crystal & symmetry & method & result & observed \\
\hline
W₃MoTe₂Se₄S₂ & P3m1 & r2SCAN+rVV10 & E_hull 66 meV per atom; cohesive energy per atom 4.98 eV per atom; mass density 8.41 g/cm^3; DFT+SOC formation energy -0.526 eV per atom & - \\
Cs₂HgNbCl₆ & C2/m & r2SCAN+rVV10 & E_hull 114 meV per atom; cohesive energy per atom 3.43 eV per atom; mass density 3.40 g/cm^3; DFT+SOC formation energy -1.728 eV per atom & - \\
FeV4O12 & P1 & r2SCAN+U & E_hull 107 meV per atom; mass density 3.17 g/cm^3 & - \\
GdVO₄ & I4₁/a & DFT (r2SCAN) & E_hull 22 meV per atom; cohesive energy per atom 6.57 eV per atom; mass density 6.18 g/cm^3 & GdVO4 (I41/amd): density = 5.47 g/cm³ (single crystal) \\
K₄OsO₅ & C2 & DFT (r2SCAN) & E_hull 24 meV per atom; cohesive energy per atom 4.12 eV per atom; mass density 3.90 g/cm^3; DFT+SOC formation energy -1.545 eV per atom & - \\
K₃AuTe & Cmcm & r2SCAN+rVV10 & E_hull 54 meV per atom; cohesive energy per atom 2.59 eV per atom; mass density 3.79 g/cm^3; DFT+SOC formation energy -0.749 eV per atom & - \\
C₇H₁₄Cl₂O₃ & Pmn2₁ & r2SCAN+rVV10 & E_hull 187 meV per atom; cohesive energy per atom 4.15 eV per atom; mass density 1.45 g/cm^3 & - \\
CaNb2N4 & Cmcm & DFT (r2SCAN) & E_hull 0.0 meV per atom; cohesive energy per atom 6.12 eV per atom; mass density 5.60 g/cm^3 & - \\